(001)-oriented monoclinic Rb3BP2 surface [No. 15], terminated by Rb over P by r2SCAN+rVV10 -> surface energy 0.34 J/m²
(001)-oriented tetragonal manganese monoboride surface [No. 141] by r2SCAN -> surface energy 2.30 J/m²
(100)-oriented paraelectric antimony sulfoiodide surface [No. 62] by r2SCAN+rVV10 -> surface energy 0.21 J/m²
(12-1)-oriented monoclinic Pm2Zr2O7 surface [No. 4] by r2SCAN -> surface energy 0.96 J/m²
Ni3RhGa4 [P4/mmm], (103) surface, no spin by r2SCAN -> surface energy 1.36 J/m²
(100)-oriented tetragonal iron monoaluminide surface [No. 123] by r2SCAN -> surface energy 2.28 J/m²
HfCuGeAs [P4/nmm], (113) surface by r2SCAN -> surface energy 1.36 J/m²
(010)-oriented orthorhombic Na2PtSe2 surface [No. 36], terminated by Se over Na by r2SCAN -> surface energy 0.51 J/m²
(11-20)-oriented rhombohedral RhPt3 surface [No. 166], t_film = 12.4 Å by PBEsol -> surface energy 2.42 J/m²
(211)-oriented orthorhombic Zn2SiO5 surface [No. 44] by r2SCAN+rVV10 (remark: may be polar) -> surface energy 1.17 J/m²
(01-11)-oriented trigonal BaMn(SO4)2 surface [No. 150] by r2SCAN+U -> surface energy 0.52 J/m²
(11-20)-oriented rhombohedral MgCd4S2Te3 surface [No. 160], t_film = 6.6 Å by PET-OMAD-S+D3(BJ) (machine-learned potential) -> surface energy 0.51 J/m²
Rb2S3 [Cmc21], (221) surface by r2SCAN+rVV10 -> surface energy 0.30 J/m²
(001)-oriented monoclinic Cu6Sn5 surface [No. 15] by r2SCAN -> surface energy 0.86 J/m²
(001)-oriented tetragonal MgPd5Te surface [No. 123] by PBEsol -> surface energy 1.17 J/m²
CaY3O2N2 [I4/mmm], (100) surface by r2SCAN -> surface energy 1.04 J/m²